| compound | space group | theory | remark | lowest optical phonon frequency at Γ (imaginary shown as negative) [1/cm] |
|---|---|---|---|---|
| AgAlF6 | #148 | r2SCAN | doubtful: a missing or small moment may come from starting with too little spin, or none | -159.6 |